First-principles data

We ran r²SCAN+rVV10 on La$_{3}$Fe$_{6}$Si$_{2}$Ge (space group No. 12) and found that its unit cell volume (Z = 2) is 452.1 Å³.

When Nb$_{2}$V$_{5}$Cd$_{7}$ (space group No. 123) is calculated with r2SCAN meta-GGA, the unit-cell volume (14 atoms) is 250.7 Å³ and the volume per atom is 17.91 Å³.